{"formula": "Pd2SnBi", "sg": "Pmmn", "xc": "r²SCAN", "spectral width of the hyperbolic regime [eV]": 0.00, "average interband dielectric loss factor ε″ over the 800–2500 nm band": 53}
{"formula": "Au6GaGe2", "sg": "C2/m", "xc": "r²SCAN", "spectral width of the hyperbolic regime [eV]": 0.00, "average interband dielectric loss factor ε″ over the 800–2500 nm band": 55}
{"formula": "Ca2IrPd3Si4", "sg": "P-4m2", "xc": "r²SCAN", "spectral width of the hyperbolic regime [eV]": 0.00, "average interband dielectric loss factor ε″ over the 800–2500 nm band": 36}
{"formula": "ErHg3", "sg": "P63/mmc", "xc": "r²SCAN", "spectral width of the hyperbolic regime [eV]": 0.00, "average interband dielectric loss factor ε″ over the 800–2500 nm band": 50}
{"formula": "Ni2SrZn", "sg": "R-3m", "xc": "r²SCAN", "spectral width of the hyperbolic regime [eV]": 0.00, "average interband dielectric loss factor ε″ over the 800–2500 nm band": 18}
{"formula": "Ac3Al4Sn2", "sg": "C2/m", "xc": "r²SCAN", "spectral width of the hyperbolic regime [eV]": 0.00, "average interband dielectric loss factor ε″ over the 800–2500 nm band": 25}
{"formula": "Mg4InGa", "sg": "P4/mmm", "xc": "r²SCAN", "spectral width of the hyperbolic regime [eV]": 0.00, "average interband dielectric loss factor ε″ over the 800–2500 nm band": 20}
{"formula": "C14 Mg2Tm", "xc": "r²SCAN", "spectral width of the hyperbolic regime [eV]": 0.00, "average interband dielectric loss factor ε″ over the 800–2500 nm band": 43}
{"formula": "Zn3Ga", "sg": "P21/m", "xc": "r²SCAN", "spectral width of the hyperbolic regime [eV]": 0.00, "average interband dielectric loss factor ε″ over the 800–2500 nm band": 33}
{"formula": "Ga5Rh2Sr", "sg": "Immm", "xc": "r²SCAN", "spectral width of the hyperbolic regime [eV]": 0.00, "average interband dielectric loss factor ε″ over the 800–2500 nm band": 36}
{"formula": "AgAu2BaGa2", "sg": "P-3m1", "xc": "r²SCAN", "spectral width of the hyperbolic regime [eV]": 0.71, "average interband dielectric loss factor ε″ over the 800–2500 nm band": 18}
{"formula": "AgCu4Zn8", "sg": "I4/mmm", "xc": "r²SCAN", "spectral width of the hyperbolic regime [eV]": 0.00, "average interband dielectric loss factor ε″ over the 800–2500 nm band": 57}
{"formula": "Au2SrZn9", "sg": "I4_1/amd", "xc": "r²SCAN", "spectral width of the hyperbolic regime [eV]": 0.00, "average interband dielectric loss factor ε″ over the 800–2500 nm band": 53}
{"formula": "FeCoP", "sg": "P-62m", "xc": "r²SCAN", "spectral width of the hyperbolic regime [eV]": 0.00, "average interband dielectric loss factor ε″ over the 800–2500 nm band": 33}
{"formula": "Cu5Mg4Zn", "sg": "P4/mmm", "xc": "r²SCAN", "spectral width of the hyperbolic regime [eV]": 0.00, "average interband dielectric loss factor ε″ over the 800–2500 nm band": 17}
{"formula": "InLaSb2", "sg": "P4/mmm", "xc": "r²SCAN+rVV10", "spectral width of the hyperbolic regime [eV]": 0.00, "average interband dielectric loss factor ε″ over the 800–2500 nm band": 40}
{"formula": "SiSr2Zn7", "sg": "P-4m2", "xc": "r²SCAN", "spectral width of the hyperbolic regime [eV]": 0.00, "average interband dielectric loss factor ε″ over the 800–2500 nm band": 35}
{"formula": "Ga2IrNi9", "sg": "P4/mmm", "xc": "r²SCAN", "spectral width of the hyperbolic regime [eV]": 0.00, "average interband dielectric loss factor ε″ over the 800–2500 nm band": 57}
{"formula": "Au4Ba3In4", "sg": "Immm", "xc": "r²SCAN", "spectral width of the hyperbolic regime [eV]": 0.00, "average interband dielectric loss factor ε″ over the 800–2500 nm band": 37}
{"formula": "GaPdTa", "sg": "I4mm", "xc": "r²SCAN", "spectral width of the hyperbolic regime [eV]": 0.00, "average interband dielectric loss factor ε″ over the 800–2500 nm band": 27}
{"formula": "YScAu2", "sg": "P4/mmm", "xc": "r²SCAN", "spectral width of the hyperbolic regime [eV]": 0.00, "average interband dielectric loss factor ε″ over the 800–2500 nm band": 30}
{"formula": "Ga3InSn2", "sg": "Cmmm", "xc": "r²SCAN", "spectral width of the hyperbolic regime [eV]": 0.00, "average interband dielectric loss factor ε″ over the 800–2500 nm band": 66}
{"formula": "CaIrPdGe2", "sg": "I-4m2", "xc": "r²SCAN", "spectral width of the hyperbolic regime [eV]": 0.00, "average interband dielectric loss factor ε″ over the 800–2500 nm band": 32}
{"formula": "AuCu4Ga3Y2", "sg": "P-4m2", "xc": "r²SCAN", "spectral width of the hyperbolic regime [eV]": 0.00, "average interband dielectric loss factor ε″ over the 800–2500 nm band": 38}
{"formula": "Cu4La3Ru2", "sg": "C2/m", "xc": "r²SCAN", "spectral width of the hyperbolic regime [eV]": 0.00, "average interband dielectric loss factor ε″ over the 800–2500 nm band": 34}
{"formula": "Mg2PtGe", "sg": "P21/m", "xc": "r²SCAN", "spectral width of the hyperbolic regime [eV]": 0.00, "average interband dielectric loss factor ε″ over the 800–2500 nm band": 27}
{"formula": "C3Hf8N3Zn2", "sg": "P-3m1", "xc": "r²SCAN", "spectral width of the hyperbolic regime [eV]": 0.00, "average interband dielectric loss factor ε″ over the 800–2500 nm band": 35}
{"formula": "Rb4AuBr7", "sg": "C2/m", "xc": "r²SCAN+rVV10", "spectral width of the hyperbolic regime [eV]": 2.04, "average interband dielectric loss factor ε″ over the 800–2500 nm band": 0.09}
{"formula": "C4La3Rh", "sg": "C2/m", "xc": "r²SCAN", "spectral width of the hyperbolic regime [eV]": 0.00, "average interband dielectric loss factor ε″ over the 800–2500 nm band": 36}
{"formula": "Mg4PtBi", "sg": "C2/c", "xc": "r²SCAN", "spectral width of the hyperbolic regime [eV]": 0.00, "average interband dielectric loss factor ε″ over the 800–2500 nm band": 35}
{"formula": "SrIrPdGe2", "sg": "I-4m2", "xc": "r²SCAN", "spectral width of the hyperbolic regime [eV]": 0.00, "average interband dielectric loss factor ε″ over the 800–2500 nm band": 27}
{"formula": "La4Ni2Ru", "sg": "I-42d", "xc": "r²SCAN", "spectral width of the hyperbolic regime [eV]": 0.00, "average interband dielectric loss factor ε″ over the 800–2500 nm band": 46}